First-principles data

When NaLi2Lu3Rh3Sb3 in Imm2 is calculated with PBE0+SOC, the unit cell volume (24 atoms) is 428.6 Å³.
We ran r2SCAN+rVV10 on PdPtSb6 in C2/m and found that its unit cell volume is 847.7 Å³ and its number of formula units Z is 4.
When ScGaZnO4 in R3m is calculated with rVV10, the cell volume (hexagonal axes) is 247.9 Å³ and the number of formula units Z is 3.
We ran PET-MAD-S 1.6 (machine-learned potential) on Ta4Si3P in R-3m and found that its unit cell volume (hexagonal axes, 24 atoms) is 397.8 Å³.
When BiSb in P63mc is calculated with MS2, the conventional cell volume (Z = 2) is 159.3 Å³.
We ran r2SCAN on Ca2ZnAsSb in Cmc21 and found that its conventional cell volume (20 atoms) is 513.7 Å³.
We ran r2SCAN on monoclinic V6C5 in C2/m and found that its unit cell volume is 213.3 Å³, its number of formula units Z is 2 and its volume per atom is 9.694 Å³.
We ran r2SCAN on SrCaMoO5 in C2 and found that its unit cell volume is 416.3 Å³ and its number of atoms in the cell is 32.